Task: estimate the r2SCAN+rVV10 result for Fm-3m PbSe(110) on R3m GeTe(11-20).
Answer: work of separation 0.940 J m-2 and minimum interfacial distance 2.63 Å

Q: What does r2SCAN+rVV10 give for I4/mcm TlInSe2(110) on top of P63/mmc WSe2(0001)?
A: The work of separation is 0.257 J m-2, the minimum interfacial distance is 3.56 Å and the interface dipole barrier is -0.0921 eV.